Calculated properties

r2SCAN meta-GGA predicts that Rh2Ni (No. 71) has a cell volume of 76.28 Å³ and a number of formula units Z of 2.
r2SCAN+rVV10 gives BiCuBaP (No. 129) a cell volume (Z = 2) of 209.5 Å³ and a volume per atom of 26.19 Å³.
DFT (PBEsol) gives NbVO4 (No. 109) a cell volume of 258.6 Å³ and a number of formula units Z of 4.
DFT-LDA predicts that nickeline (NiAs) (P63/mmc) has a cell volume (Z = 2) of 54.05 Å³ and a volume per atom of 13.51 Å³.
DFT (PBEsol) gives NaLi3Be2S4 (Cm) a cell volume of 308.6 Å³ and a number of atoms in the cell of 20.
r2SCAN meta-GGA predicts that AgCu7 (No. 12) has a cell volume (16 atoms) of 195.2 Å³.
r2SCAN meta-GGA predicts that Sn4Pb4Se2Te3S3 (No. 6) has a cell volume of 491.8 Å³ and a number of atoms in the cell of 16.
HSE06 hybrid DFT gives MgCaSb (No. 139) a cell volume (12 atoms) of 321.0 Å³.
DFT (PBEsol) gives HfN (hafnium nitride) (No. 194) a cell volume (4 atoms) of 45.54 Å³ and a volume per atom of 11.39 Å³.
r2SCAN meta-GGA gives BaTiH4 (R-3m) a cell volume (hexagonal axes, Z = 3) of 211.8 Å³.
SevenNet-l3i5 (machine-learned potential) gives AlPbCu2Co2Ti2 (No. 115) a cell volume (8 atoms) of 112.2 Å³ and a volume per atom of 14.02 Å³.
HSE06 hybrid DFT predicts that Y2Gd2O4TeF2 (No. 139) has a cell volume (Z = 2) of 359.9 Å³.
rVV10 predicts that Ga2P2Se3Te3 (No. 10) has a cell volume of 249.0 Å³ and a number of formula units Z of 1.
PET-OMat-S (machine-learned potential) gives Mn3Na2P2Cl2 (No. 15) a cell volume (Z = 4) of 704.4 Å³.
r2SCAN+U predicts that Mo3Sr4LiO12 (No. 229) has a cell volume of 506.0 Å³, a number of formula units Z of 2 and a volume per atom of 12.65 Å³.
r2SCAN meta-GGA gives LiGdS2 (R-3m) a cell volume (hexagonal axes) of 251.2 Å³ and a number of formula units Z of 3.
r2SCAN meta-GGA predicts that AlUGe2 (No. 123) has a cell volume of 75.96 Å³ and a number of formula units Z of 1.
RPBE predicts that TaTiO4 (No. 115) has a cell volume (6 atoms) of 65.38 Å³ and a volume per atom of 10.90 Å³.
r2SCAN+U gives OsNiLa2O6 (No. 148) a cell volume (hexagonal axes, Z = 3) of 369.6 Å³ and a volume per atom of 12.32 Å³.
r2SCAN meta-GGA gives Sn5Cu6Sm3 (No. 71) a cell volume (Z = 2) of 552.7 Å³.
r2SCAN+rVV10 gives PdAgLiI6 (No. 146) a cell volume (hexagonal axes) of 851.9 Å³, a number of formula units Z of 3 and a volume per atom of 31.55 Å³.
DFT (PBEsol) predicts that SrAg4CS (No. 187) has a cell volume of 142.0 Å³ and a number of formula units Z of 1.
r2SCAN meta-GGA gives Al7Ag24GdF48 (No. 2) a cell volume of 1061 Å³ and a number of atoms in the cell of 80.
r2SCAN meta-GGA predicts that W2Y4Ge3C3 (No. 15) has a cell volume of 821.3 Å³ and a number of atoms in the cell of 48.
PBE+D3(BJ) predicts that Sb2Se3 (antimony triselenide) (No. 12) has a cell volume of 522.0 Å³ and a number of formula units Z of 4.
r2SCAN meta-GGA gives PdDy2GeO6 (No. 11) a cell volume (Z = 2) of 261.2 Å³.
GFN1-xTB (tight binding) predicts that WS2 (tungsten disulfide) (No. 194) has a cell volume (Z = 2) of 102.5 Å³ and a volume per atom of 17.08 Å³.
DFT (PBEsol) predicts that stannite-type SnCdCu2Te4 has a cell volume (Z = 2) of 472.0 Å³ and a volume per atom of 29.50 Å³.
SevenNet-l3i5 (machine-learned potential) gives W2VSi6 (No. 69) a cell volume of 481.9 Å³, a number of formula units Z of 4 and a volume per atom of 13.39 Å³.
r2SCAN meta-GGA predicts that Bi2Au5F21 (P-1) has a cell volume of 873.0 Å³, a number of formula units Z of 2 and a volume per atom of 15.59 Å³.
MACE-MPA-0 (machine-learned potential) gives OsMoTa2 (No. 225) a cell volume of 262.6 Å³ and a number of formula units Z of 4.
r2SCAN+D3(BJ) predicts that GaInSe3 (No. 160) has a cell volume (hexagonal axes, 15 atoms) of 381.9 Å³ and a volume per atom of 25.46 Å³.